Calculated properties

## La3 Rh4 Sn4 (Immm, no. 71)
r²SCAN results
ε2^inter(3 eV): 15
ε2^inter(5 eV): 8.7

## Co3 Ga1(111) surface (Fm3̄m, no. 225), terminated by half a plane of Ga, with Co beneath
r²SCAN results
outward displacement of the outermost Ga atoms relative to the slab centre: -0.11 Å

## Al5 Ir1 La1 Ni1 (Imm2, no. 44)
r²SCAN results
La 5d partial density of states at the Fermi level per eV per La atom: 0.40
La 4f partial density of states at the Fermi level per eV per La atom: 0.085
Ni 3d partial density of states at the Fermi level per eV per Ni atom: 0.26
Ir 5d partial density of states at the Fermi level per eV per Ir atom: 0.33
Al 3p partial density of states at the Fermi level per eV per Al atom: 0.21

## Cu3 Pt2 Zn6 (P1, no. 1)
r²SCAN results
Pt 5d orbital occupancy per atom: 9.3
centroid of the occupied Pt 5d PDOS (EF = 0): -3.60 eV
Cu 3d orbital occupancy per atom: 9.8
centroid of the occupied Cu 3d PDOS (EF = 0): -3.21 eV
Zn 3d orbital occupancy per atom: 10
centroid of the occupied Zn 3d PDOS (EF = 0): -7.79 eV